r2SCAN+rVV10 gives Na2Sr3PaSe6 [C2/m] a convex hull distance ΔE_hull of 19 meV per atom, a crystal binding energy relative to isolated atoms of 4.56 eV atom⁻¹, a mass density of 4.98 g/cm^3 and a formation energy per atom including spin-orbit coupling of -1.963 eV atom⁻¹.